DFT results

compound  symmetry  theory  remark  result
calcium cobalt copper oxide Ca$_{2}$Co$_{2}$CuO$_{5}$  Amm2  DFT-PBEsol  doubtful  unit cell volume (20 atoms) 227.0 Å³
LiTi$_{16}$Ta$_{5}$C$_{14}$O$_{9}$  P1  DFT-r2SCAN  -  unit cell volume 481.0 Å³; number of atoms in the cell 45; volume per atom 10.69 Å³
francium magnesium gallium fluoride FrMgGaF$_{6}$  Imma  DFT-r2SCAN  -  unit cell volume 544.0 Å³; number of formula units Z 4; volume per atom 15.11 Å³
Zr2CoPd  C2/m  DFT-r2SCAN  -  unit cell volume 281.4 Å³; number of atoms in the cell 16
Ir$_{2}$As$_{2}$TeSe  P2$_{1}$  vdW-DF2  -  unit cell volume (12 atoms) 258.3 Å³
CaGeF6  Pna21  DFT-r2SCAN  -  unit cell volume (Z = 8) 858.9 Å³; volume per atom 13.42 Å³
Ag$_{2}$AlGaS$_{2}$Te$_{2}$  C2  AM05  -  unit cell volume 408.5 Å³; number of atoms in the cell 16
WOCl4  I4  PBE+D3  D3 may have made this false  unit cell volume (12 atoms) 284.9 Å³
tantalum gallium carbide Ta$_{2}$GaC  R3m  DFT-PBEsol  -  unit cell volume (hexagonal axes) 167.5 Å³; number of formula units Z 3; volume per atom 13.96 Å³
cristobalite-type BAsO$_{4}$  -  r²SCAN+rVV10  -  unit cell volume (Z = 2) 134.9 Å³
UNi$_{2}$ intermetallic  P6$_{3}$/mmc  DFT-r2SCAN  -  unit cell volume (Z = 4) 171.2 Å³
barium platinum silicide BaPtSi  P2$_{1}$3  DFT-r2SCAN  -  unit cell volume (Z = 4) 297.7 Å³; volume per atom 24.81 Å³
Hf2ZrVZn2Ga2  C222  SOGGA  -  unit cell volume (Z = 2) 262.7 Å³
tungsten sulfide WS$_{3}$  P6/mmm  GFN1-xTB (tight binding)  -  unit cell volume 331.6 Å³; number of formula units Z 3; volume per atom 27.63 Å³
Fe7IrMnNi5  P4mm  DFT-PBEsol  doubtful  unit cell volume (14 atoms) 154.2 Å³
indium aluminum arsenide In$_{6}$AlAs$_{7}$  R3m  DFT-PBEsol  -  unit cell volume (hexagonal axes, Z = 3) 1153 Å³
Sc3AsTe  P21/m  PET-MAD-S 1.6 (machine-learned potential)  -  unit cell volume 226.0 Å³; number of formula units Z 2
In$_{3}$PAs$_{2}$  P3m1  DFT (LDA)  -  unit cell volume (6 atoms) 161.6 Å³
Nb4SnC2S  P-6m2  PET-OMat-S (machine-learned potential)  -  unit cell volume (8 atoms) 120.4 Å³
cesium chloride CsCl$_{2}$  R$\bar{3}$m  DFT-PBE  -  unit cell volume (hexagonal axes) 908.8 Å³; number of atoms in the cell 18
barium vanadium arsenide BaV$_{2}$As$_{2}$  I4/mmm  DFT-r2SCAN  -  unit cell volume (Z = 2) 222.2 Å³
yttrium aluminum carbide YAlC  Cmcm  DFT-PBEsol  -  unit cell volume (Z = 4) 191.5 Å³; volume per atom 15.95 Å³
europium gallium oxide Eu$_{3}$GaO  I4/mcm  DFT-r2SCAN  -  unit cell volume 484.6 Å³; number of atoms in the cell 20
magnesium ruthenium antimonide MgRu$_{2}$Sb  Fm$\bar{3}$m  DFT-PBEsol  -  unit cell volume (16 atoms) 241.8 Å³
barium lutetium protactinium oxide Ba$_{2}$LuPaO$_{6}$  R$\bar{3}$  DFT-r2SCAN  -  unit cell volume (hexagonal axes, 30 atoms) 491.1 Å³
TaIrCo$_{4}$ intermetallic  F$\bar{4}$3m  DFT-PBEsol  -  unit cell volume (24 atoms) 287.2 Å³; volume per atom 11.97 Å³
InAu$_{2}$ZnGa intermetallic  P3m1  BEEF-vdW  -  unit cell volume (Z = 1) 110.3 Å³
MnFe intermetallic  Pm$\bar{3}$m  PET-OMat-S (machine-learned potential)  -  unit cell volume (2 atoms) 22.17 Å³
GeS  P4/nmm  r²SCAN+rVV10  -  unit cell volume (Z = 2) 82.68 Å³; volume per atom 20.67 Å³
lanthanum yttrium indium selenide La$_{2}$YIn$_{3}$Se$_{6}$  C2/m  DFT-r2SCAN  -  unit cell volume (24 atoms) 739.0 Å³; volume per atom 30.79 Å³
potassium silver aluminum fluoride KAgAlF$_{6}$  C2  SOGGA  -  unit cell volume 283.6 Å³; number of atoms in the cell 18
beta-MoGe$_{2}$  I4/mmm  DFT-r2SCAN  -  unit cell volume (Z = 2) 90.24 Å³